Computed values

At the DFT-r2SCAN level, orthorhombic PRhTi [Pnma] shows an ε_2 at 0.5 eV excluding the intraband (Drude) term of 40, an ε_2 at 0.75 eV excluding the intraband (Drude) term of 29, an ε_2 at 1 eV excluding the intraband (Drude) term of 32, an ε_2 at 1.25 eV excluding the intraband (Drude) term of 38, an ε_2 at 1.5 eV excluding the intraband (Drude) term of 38 and an ε_2 at 2 eV excluding the intraband (Drude) term of 25. At the DFT-r2SCAN level, tetragonal Al6Au2Ba2Si3 [I4mm] shows an ε_2 at 0.5 eV excluding the intraband (Drude) term of 57, an ε_2 at 0.75 eV excluding the intraband (Drude) term of 49, an ε_2 at 1 eV excluding the intraband (Drude) term of 32, an ε_2 at 1.25 eV excluding the intraband (Drude) term of 27, an ε_2 at 1.5 eV excluding the intraband (Drude) term of 24 and an ε_2 at 2 eV excluding the intraband (Drude) term of 23. At the r²SCAN+rVV10 level, rhombohedral CSe3Ta3 [R-3] shows an ε_2 at 3 eV excluding the intraband (Drude) term of 12 and an ε_2 at 5 eV excluding the intraband (Drude) term of 9.5. According to DFT-r2SCAN, TiMnRu2 [Fm-3m] has an ε_2 at 3 eV excluding the intraband (Drude) term of 28 and an ε_2 at 5 eV excluding the intraband (Drude) term of 11.